Computed values

With DFT-r2SCAN, we obtain for a Sn10Ir4La5(110) slab [P4/mbm] (terminated by a half layer of La over 2 Sn) a work function φ of 3.33 eV.

Calculations on a CsCl-type ZnTi(211) slab with DFT-r2SCAN yield a work function φ of 3.94 eV.

Calculations on a BiAgSr(001) slab [P4/nmm] (22.5 Å thick) with DFT-PBEsol yield a work function φ of 2.42 eV.

Calculations on a Cu7LaO12(110) slab [Im-3] (terminated by 2 O over Cu4O2) with DFT-r2SCAN yield a work function φ of 6.69 eV.

With DFT-HSE06, we obtain for the (11-20) surface of CoPtNi3 [R3m] (5.1 Å film) (remark: doubtful) a work function φ of 4.36 eV.

Calculations on the (001) surface of Y3Fe4Ga4 [I-43m] (3.6 Å film) with DFT-PBEsol yield a work function φ of 4.68 eV.

Calculations on a (100)-cut slab of La3GeN (thickness t ≈ 10 Å (ordered-cell indices)) with DFT-PBEsol yield a work function φ of 2.07 eV.

Calculations on a Pd5La3Si(011) slab [Imma] (terminated by LaPd2 over LaSi) with DFT-r2SCAN yield a work function φ of 3.06 eV.